First-principles data

## CeSrBr<sub>6</sub> in C2/c
r2SCAN+rVV10 shifted to the HSE06 gap results
computed absorption onset relative to the band gap: 0.19 eV
direct absorption onset at α = 10 μm⁻¹: 2.87 eV
optical absorption coefficient for vertical transitions at a wavelength of 589 nm: 0.00 per μm
theoretical maximum power conversion efficiency of a 0.5 μm thick solar cell from direct absorption: 8.0 %

## Y<sub>2</sub>CaSe<sub>4</sub> in Imma, calculated at 300 K
r2SCAN+rVV10 results
κ<sub>L</sub> ∥ a (within one 100 nm grain): 3.6 W/m·K
intragranular κ<sub>lat</sub> along the b axis (grain size 100 nm): 2.4 W/m·K
lattice thermal conductivity along the c axis within a single 100 nm grain: 2.8 W/m·K